orthorhombic CdZn3STe3 (Amm2) / OFR2 / cell volume V (16 atoms): 432.1 Å³ / volume per atom: 27.01 Å³
bct In / r2SCAN / unit cell volume (2 atoms): 52.68 Å³
monoclinic Fe3Br8 (C2/m) / r2SCAN+U+rVV10 / unit-cell volume: 653.8 Å³ / number of formula units Z: 2
orthorhombic ZrTa3C4 (Pmmm) / r2SCAN / unit-cell volume (Z = 1): 92.43 Å³
MoO3-II (P2_1/m) / LDA / volume of the unit cell (8 atoms): 95.47 Å³
orthorhombic Sn2Si (Imma) / PBEsol / unit-cell volume (12 atoms): 348.1 Å³
Y2Fe2B2CN (P4mm) / r2SCAN / cell volume: 96.40 Å³ / number of formula units Z: 1
rhombohedral RbUF6 (R-3) / SevenNet-0 (machine-learned potential) / unit cell volume (hexagonal axes, 24 atoms): 461.9 Å³ / volume per atom: 19.24 Å³
rhombohedral HgCd4Se5 (R3m) / PET-MAD-S 1.6 (machine-learned potential) / cell volume (hexagonal axes): 871.2 Å³ / number of atoms in the cell: 30
monoclinic Cs3Ni2O5 (C2/m) / r2SCAN+U / unit cell volume (20 atoms): 401.6 Å³
La3SnN (Pm-3m) / r2SCAN / cell volume: 133.5 Å³ / number of formula units Z: 1 / volume per atom: 26.70 Å³
monoclinic Mn5Ti3O16 (Cm) / r2SCAN+U / unit cell volume: 506.4 Å³ / number of atoms in the cell: 48